Calculated properties

PET-OMat-S (machine-learned potential) predicts that ZnCaSi₂O₆ clinopyroxene has a unit cell volume (40 atoms) of 463.6 Å³.
PET-OMat-S (machine-learned potential) gives monoclinic LuSbPNF₂ [Pm] a cell volume (12 atoms) of 220.6 Å³.
PET-OMAD-S (machine-learned potential) gives orthorhombic Sn₄Cu [Ccce] a cell volume V of 465.5 Å³ and a number of atoms in the cell of 20.
PBE predicts that Mg2CdZnO4 [P4mm] has a unit-cell volume of 88.27 Å³ and a number of formula units Z of 1.
PET-MAD-S 1.6 (machine-learned potential) gives tetragonal AgCs₂F₄ [I4/mmm] a volume of the conventional unit cell of 289.9 Å³ and a number of formula units Z of 2.
PBEsol gives cubic FeCr₃ [Pm-3n] (remark: doubtful) a volume of the conventional unit cell (8 atoms) of 87.17 Å³ and a volume per atom of 10.90 Å³.
r2SCAN+rVV10 gives monoclinic Au₃BiO₂Br₂ [C2/m] a cell volume of 343.4 Å³ and a number of atoms in the cell of 16.
r2SCAN+U gives paramontroseite VO2 [Pnma] a cell volume V (Z = 4) of 128.9 Å³.
r²SCAN gives tetragonal ZnRh₄La₂P₃ [P-4m2] a unit cell volume of 171.0 Å³ and a number of atoms in the cell of 10.
r2SCAN+rVV10 gives TcCo2RhP2 [Pmn21] a volume of the conventional unit cell of 139.6 Å³ and a number of formula units Z of 2.
PBEsol predicts that tetragonal KLuTe₂ [I4/mcm] has a volume of the unit cell (16 atoms) of 554.0 Å³.
SevenNet-l3i5 (machine-learned potential) gives tetragonal Ir₄MnLu₂As₃ [P-4m2] (remark: not the ground state; doubtful: it relaxed to a cell whose proportions differ from the given one's by over 8%) a unit cell volume of 174.9 Å³ and a number of atoms in the cell of 10.